Calculated properties

1. CoNiCu4 intermetallic in P4/mmm: TM (remark: another spin order may be lower) total spin moment 1.65 μB per formula unit
2. rock-salt CaTe in Fm-3m: r²SCAN+rVV10 magnetic moment per formula unit 0.00 μB
3. Al3CCaN3OSi in R3m: r2SCAN meta-GGA total spin moment 0.00 μB per formula unit
4. barium gallium aluminum oxide (BaGaAlO4) in C2: r2SCAN meta-GGA total spin moment 0.00 μB/formula unit
5. Rb3KGa4O8 in P21/c: r²SCAN+rVV10 magnetic moment 0.00 μB/formula unit
6. Fe2Ni12AlGa in I4/mmm: r2SCAN meta-GGA (remark: another spin order may be lower) magnetic moment per formula unit 12.39 μB
7. FeMnNi3Pd2Pt in Pm: AM05 (remark: another spin order may be lower) total magnetic moment 9.51 μB/formula unit
8. aluminum silicide (AlSi) in F-43m: r2SCAN meta-GGA magnetic moment 0.00 μB per formula unit
9. ZrTaFe intermetallic in Imma: r2SCAN meta-GGA total spin moment 0.00 μB/formula unit
10. AsTe5Zr4 in C2/m: r²SCAN+rVV10 net magnetic moment 0.00 μB per formula unit
11. copper magnesium iodide (CuMgI3) in R-3m: r²SCAN+rVV10 net moment 0.00 μB/formula unit
12. lanthanum gallium nitride (LaGaN) in P4/nmm: DFT-LDA magnetic moment 0.00 μB per formula unit